MS-B86bl gives HfZr7N8O4 [Imm2] (remark: doubtful: it includes the strain energy of another functional's geometry) a mixing enthalpy with respect to I4/mmm Hf2N2O and I4/mmm Zr2N2O of 0.344 meV/atom.